Simulation summary

r²SCAN+U and HSE06 run on Lu1 O6 V2 (P-1, triclinic) finished: highest polar longitudinal frequency = 947 cm-1
DFT (PBEsol) run on ScPtAu (I4mm) finished: bulk modulus = 154 GPa
DD-PBE0 run on zinc-blende gallium nitride (F-43m, cubic), Cl_N, substitution level 1/16 (remark: doubtful: the moment doesn't fit the electron count, so bands are partly filled on this k-mesh) finished: calculated widest gap near the Fermi level = 1.463 eV, calculated gap between filled and empty levels = 0.000 eV, net spin moment of the cell = 1.5 μB, largest spin moment on one atom = 0.046 μB [experimental value: undoped GaN (cubic, F-43m): band gap 3.23 eV (300 K)]
r²SCAN+U run on Al1 Cs1 F6 Fe1 (Pnma, orthorhombic) finished: mean Bader basin volume (Cs) = 35.0 Å³, mean Bader basin volume (Fe) = 9.6 Å³, mean Bader basin volume (Al) = 3.0 Å³, mean Bader basin volume (F) = 14.0 Å³
r2SCAN meta-GGA run on Ba1 Br4 F4 Pb3 (P4mm, tetragonal) finished: mean electron mass = 0.55 electron masses
a dielectric-dependent hybrid+SOC run on β-Al0.75In0.25GaO3/β-Al0.25Ga1.75O3 interface grown on β-Ga2O3(001) finished: electron barrier from the first layer into the second = -0.255 eV, calculated first layer's gap = 5.496 eV, calculated second layer's gap = 5.231 eV
r2SCAN meta-GGA run on Ga6 In1 Zn6 (Immm, orthorhombic) finished: reflectance (450 nm) = 89 %, reflectance (550 nm) = 88 %, reflectance (633 nm) = 88 %, reflectance (650 nm) = 88 %
r²SCAN with HSE06 band edges run on Ir3Sb/a-SiO2 interface (remark: a learned potential made the glass; doubtful) finished: hole barrier = 4.545 eV
DD-RSH-CAM run on Hf3SnO8 (P2), O vacancy, site 2e at 0.23 0.92 0.33 (remark: further charges may be stable) finished: transition level above valence band (+2/0) = 3.67 eV, transition level below conduction band (+2/0) = 3.13 eV
r²SCAN+D3(BJ) run on O1-NiO2 (P-3m1), Sb substituting for Ni, 1 in 9 finished: lattice constant a = 2.826 Å, mean distance from the doped site to its 6 nearest neighbours = 1.986 Å, change in volume per atom = 3.580 %
r²SCAN+rVV10 with HSE06 band edges run on Ge4Se9 (Pca21), F on Se's site, site 4a at 0.15 0.34 0.48 finished: transition level above valence band (+1/0) = 0.97 eV, transition level below conduction band (+1/0) = 1.30 eV, transition level above valence band (0/-1) = 1.04 eV, transition level below conduction band (0/-1) = 1.23 eV
r2SCAN meta-GGA run on Ni2 Sc1 Zr2(100) slab (P4/mbm, tetragonal), 14.5 Å slab finished: surface energy = 1.8 J/m²
r²SCAN+rVV10 run on Np1 Rb3 Sb2 Te6 (C2/m, monoclinic) finished: volume = 38 Å³ per atom
r2SCAN meta-GGA run on Ag1 C1 Co1 La2 (P4/mmm, tetragonal) finished: states at the Fermi level per eV per atom of its element (La 5d) = 0.56, states at the Fermi level per eV per atom of its element (La 4f) = 0.061, states at the Fermi level per eV per atom of its element (Co 3d) = 0.46, states at the Fermi level per eV per atom of its element (Ag 4d) = 0.041, states at the Fermi level per eV per atom of its element (C 2p) = 0.051
r2SCAN meta-GGA run on Au3 Ba2 Ge4 Zn1 (P-4m2, tetragonal) finished: energy of formation = -0.5 eV per atom
DFT (PBEsol) run on cupric oxide (P4_2/mmc, tetragonal) finished: lowest optical phonon at the zone centre (negative if imaginary) = 175.6 cm⁻¹, resistivity from phonons at 300 K (in the basal plane) = 42.82 μΩ cm, resistivity from phonons at 300 K (along c) = 22.29 μΩ cm, electron-phonon coupling constant λ = 0.422, electrons' mean free path at 300 K = 3.801 nm
r²SCAN+rVV10 run on Ti2VTeSe4 (P3) finished: density = 5.62 g/cm³, energy above competing phases = 17 meV/atom, cohesive energy = 4.67 eV/atom, states at Fermi level = 0.35 per eV per atom
r²SCAN+rVV10 with HSE06 band edges run on rock salt-structured MgO(110) with a Re(0001) overlayer finished: electron barrier = 2.94 eV
r2SCAN meta-GGA run on Ca1 In1 P1 (P3m1, trigonal) finished: mean electron mass = 0.34 electron masses
MACE-MPA-0 (machine-learned potential) run on Au2 Cu9 Pd1 (P-3m1, trigonal) finished: elastic constant C44 = 43.07 GPa, Poisson's ratio (Hill average) = 0.338, longitudinal speed of sound in a polycrystal = 4.288 km/s, transverse speed of sound in a polycrystal = 2.119 km/s, elastic Debye temperature = 298.4 K
rVV10 run on Cd1 Cl6 Sr2 (P-31m, trigonal), external pressure of 1.5 GPa finished: lowest optical phonon at the zone centre (negative if imaginary) = -48.67 cm⁻¹
HSE06+SOC run on Zn2ScSbO6 (R3), electrons finished: Seebeck coefficient at 600 K (doping 1e+18 per cm³) = -446 μV/K, Seebeck coefficient at 600 K (doping 1e+19 per cm³) = -253 μV/K, Seebeck coefficient at 600 K (doping 1e+20 per cm³) = -93 μV/K
r2SCAN meta-GGA run on As3 Fe2 P1 (Pm, monoclinic) finished: field gradient Vzz (P) = -8.40 ×10²¹ V/m², field gradient's asymmetry (P) = 0.28
r2SCAN meta-GGA run on Bi2 Nb3 S6 (P6_3/mcm, hexagonal) finished: rms displacement along one axis at 298 K (Bi) = 0.113 Å, rms displacement along one axis at 298 K (Nb) = 0.070 Å, rms displacement along one axis at 298 K (S) = 0.078 Å
r2SCAN meta-GGA run on Ni1 Pt1 Zn1 Zr1 (I-4m2, tetragonal) finished: plasma frequency = 2.77 eV, rms Fermi velocity = 3.57 ×10⁵ m/s, resistivity times mean free path = 25.3 ×10⁻¹⁶ Ω m², lowest plasma frequency = 2.65 eV, highest plasma frequency = 3.00 eV, resistivity times mean free path along best axis = 22.0 ×10⁻¹⁶ Ω m²
r2SCAN meta-GGA run on amorphous Al73Ta18Zr9 oxide (remark: a learned potential made the glass) finished: static dielectric constant = 10.9
r2SCAN meta-GGA run on Ca5 Mg4 (I4/mmm, tetragonal) finished: states at the Fermi level per eV per atom of its element (Ca 3d) = 0.66
HSE06 hybrid DFT run on Al2 As1 In2 N3 (Cmm2, orthorhombic), at the lattice parameters of Ga2Al2N3As finished: lowest optical phonon at the zone centre (negative if imaginary) = 89.39 cm⁻¹
r²SCAN+rVV10 run on amorphous In19Te81 finished: density = 5.745 g/cm³, mean coordination = 2.819, mean bond length = 2.870 Å
r2SCAN meta-GGA run on Ag1 In3 La3 Rh2 (P-62m, hexagonal) finished: elastic constant (C11) = 108 GPa, elastic constant (C12) = 59.3 GPa, elastic constant (C13) = 70.4 GPa, elastic constant (C33) = 117 GPa, elastic constant (C44) = 39.5 GPa
r²SCAN+rVV10 run on Br5 Pb1 Rb1 Sn1 (C2/c, monoclinic) finished: mean Bader charge (Rb) = 0.86 e, mean Bader charge (Pb) = 1.20 e, mean Bader charge (Sn) = 1.17 e, mean Bader charge (Br) = -0.65 e
r2SCAN meta-GGA run on Ge2 Mn3 (R-3m, rhombohedral) finished: volume = 15 Å³ per atom